hybrid DFT (HSE06) predicts that HfTiV3Mo2 (C2/m) has a unit-cell volume of 431.0 Å³ and a number of formula units Z of 4.
DFT (r2SCAN) gives Ba6Pd3Au (P21/m) a unit-cell volume of 772.6 Å³, a number of atoms in the cell of 20 and a volume per atom of 38.63 Å³.
rVV10 gives Sn2NbTe6 (C2/m) a cell volume V (18 atoms) of 576.4 Å³.
hybrid DFT (HSE06) gives BaNiBr6 (R-3m) a conventional cell volume (hexagonal axes, 24 atoms) of 753.6 Å³.